a (11-20)-oriented TiPd4Al3 surface in R-3m, No. 166 (4.3 Å thick) was studied in DFT-PBEsol, where its work function equals 4.71 eV.
a (101)-oriented Ti4CoGe3 surface in I4/mcm, No. 140 (6.6 Å thick) was studied in DFT-PBEsol, where its work function equals 4.04 eV.
Within DFT-r2SCAN, a (110)-oriented RhCuAl2 surface in Fm-3m, No. 225 is found to have a work function of 4.80 eV.
Within DFT-r2SCAN, a (0001)-oriented ZrNiAl surface in P-62m, No. 189 (terminated by Ni2Al3 over Zr3Ni) is found to have a work function of 4.37 eV.
a (110)-oriented Zr3Ge surface in P4_2/n, No. 86 (terminated by 2 Zr over ZrGe) was studied in DFT-r2SCAN, where its work function equals 3.37 eV.
Within rMS-RPBEl, the (100) surface of YGa4 in Imma (8.8 Å film) is found to have a work function of 3.80 eV.
Within DFT-r2SCAN, a (0001)-oriented ordered Mg0.5Zn0.5HfRh2 surface in R-3m, No. 166 (terminated by half a plane of Mg over Rh) is found to have a work function of 3.76 eV.
Within DFT-r2SCAN, a (331)-oriented NbWMn2 surface in Fm-3m, No. 225 (NM calculation) is found to have a work function of 4.04 eV.